10^19.85 cm⁻³ Mg-doped CuScO2 from growth at 1100 °C, Cu share 0 and anion share 0 by VASP (PBEsol with hybrid band edges) (remark: in holes, at the solubility limit) => doping limit in cm⁻³ (log10) 19.14
BP with 40% BAs, doped with 10^18.5 cm⁻³ Be, grown at 900 °C with anion share 0.25 and 10^−3 bar of hydrogen, annealed at 575 °C by VASP (PBEsol with hybrid band edges) (remark: in holes, at the solubility limit) => doping limit in cm⁻³ (log10) 18.63
SnS doped to 10^19.9 cm⁻³ with sodium, grown at 700 °C in 10^−2.5 bar of hydrogen with the anion chemical potential a fraction 1 of the way from the anion-poor to the anion-rich limit, and subsequently annealed at 275 °C by our DFT code (r2SCAN) (remark: hydrogen from H2 or its compound with the anion, whichever gives it the lower chemical potential; in holes, at the solubility limit) => doping limit in cm⁻³ (log10) 20.74
GaAs alloyed with 23% AlAs, co-doped with 10^18.65 cm⁻³ Cd and 10^16.5 cm⁻³ Se and grown at 400 °C with an anion share of 0.42 by VASP (PBEsol with hybrid band edges) (remark: in holes, at the solubility limit) => doping limit in cm⁻³ (log10) 15.87
cadmium-doped GaP containing 35 mol% GaAs, with a dopant concentration of 10^16 cm⁻³, grown at 850 °C and anion share 0.45 by our DFT code (r2SCAN) (remark: in holes, at the solubility limit) => doping limit in cm⁻³ (log10) 19.12
GaSe with 10^16.5 magnesium dopant atoms per cubic centimetre, synthesized at 900 °C with the anion share set to 1 by VASP (PBEsol with hybrid band edges) (remark: in holes, at the solubility limit) => doping limit in cm⁻³ (log10) 15.48
GaAs with 10^19.88 beryllium dopant atoms per cubic centimetre, synthesized at 1000 °C with the anion share set to 0.67 by VASP (PBEsol with hybrid band edges) (remark: in holes, at the solubility limit) => doping limit in cm⁻³ (log10) 20.36
GaAs doped to 10^16.4 cm⁻³ with zinc, grown at 675 °C in 10^−1 bar of hydrogen with the anion chemical potential a fraction 0.38 of the way from the anion-poor to the anion-rich limit, and subsequently annealed at 400 °C by our DFT code (r2SCAN) (remark: in holes, at the solubility limit) => doping limit in cm⁻³ (log10) 20.35